WC run on Zn2Mn3O8 (space group #12) finished: cell volume V = 262.4 Å³, number of atoms in the cell = 26, volume per atom = 10.09 Å³
SevenNet-0 (machine-learned potential) run on SrBF5 (space group Pmn21) finished: unit-cell volume = 177.6 Å³, number of formula units Z = 2
PET-MAD-S 1.6 (machine-learned potential) run on Ta2Ru (space group P4/mmm) finished: unit cell volume = 99.01 Å³, number of formula units Z = 2
r²SCAN run on GaAl2N3 (space group #169) finished: unit-cell volume = 386.3 Å³, number of formula units Z = 6